Simulation summary

Calculations on BeCd4S5 [R3m] with PBEsol yield a volume of the unit cell (hexagonal axes, Z = 3) of 680.1 Å³ and a volume per atom of 22.67 Å³.
With PBEsol, we obtain for TiHfGe$_2$Si$_2$ [C2, No. 5] a volume of the unit cell of 187.4 Å³, a number of formula units Z of 2 and a volume per atom of 15.62 Å³.
Calculations on Zr [Fm-3m] with N12 yield a volume of the unit cell (4 atoms) of 90.69 Å³ and a volume per atom of 22.67 Å³.
With PBEsol, we obtain for RuAu3 [Cmmm] a volume of the unit cell (Z = 2) of 128.7 Å³.